Calculated properties

Within r2SCAN shifted to the HSE06 gap, wöhlerite (Na2Ca4ZrNbSi4O17F) is found to have a refractive index at 589 nm (nearly perpendicular to the ab plane) of 1.73, a refractive index at 589 nm (at 3° from a) of 1.74 and a refractive index at 589 nm (along b) of 1.75.
MoNi6Pt in Fmmm was studied in r2SCAN (remark: metallic, and in good metals electrons carry most of the heat), where its bulk over shear modulus equals 2.68, its longitudinal sound speed equals 5.67 km/s, its transverse sound speed equals 2.83 km/s, its mean sound speed equals 3.17 km/s, its Debye temperature equals 416 K and its minimum lattice thermal conductivity equals 1.2 W/(m K).
CaPd2P2 in P4/mmm was studied in PBEsol, where its density of states within about 0.2 eV of the Fermi level equals 0.343 states/eV per atom, its shear modulus (Hill average) equals 45.40 GPa, its Young's modulus (Hill average) equals 120.9 GPa, its elastic constant C11 equals 187.6 GPa, its elastic constant C12 equals 73.60 GPa and its elastic constant C13 equals 80.80 GPa.
Sc4Mg3Pd in P4/mmm was studied in r2SCAN, where its mean Bader basin volume (Sc) equals 16.3 Å³, its mean Bader basin volume (Mg) equals 25.5 Å³ and its mean Bader basin volume (Pd) equals 32.5 Å³.
Within r2SCAN+rVV10, cubic HfN (100) deposited on rhombohedral BaSnF6 (10-10) is found to have a shortest distance across of 1.95 Å and an interface dipole of -1.44 eV.
Within HSE06, Li at the Al position in Ti2AlN in P63/mmc (1 in 8) is found to have a density of states within about 0.4 eV of the Fermi level of 0.345 states/eV per atom.
Within r2SCAN, palladium diphosphide in C2/c (at 300 K) is found to have a lattice thermal conductivity (a) of 34 W/(m K), a lattice thermal conductivity (b) of 46 W/(m K) and a lattice thermal conductivity (c) of 48 W/(m K).
Within r2SCAN, Mg2PdO3 in Immm is found to have a volume of 10 Å³/atom.